DFT results

Ga3AlN4 in Pm
functional: AMSET without the carriers' screening of phonons (r²SCAN's bands fitted to HSE06's, with spin-orbit coupling)
share of polar phonons in the pure crystal's scattering of holes at 900 K: 94 %
ratio of the best axis's peak power factor with holes at 900 K by AMSET to the worst axis's at that doping: 1.1
peak power factor with holes at 900 K by AMSET along the best axis: 15.2 μW/(cm K²)
conductivity with 10¹⁹ holes per cm³ at 900 K by AMSET: 6 S/cm
mobility with 10¹⁹ holes per cm³ at 900 K by AMSET: 4 cm²/(V s)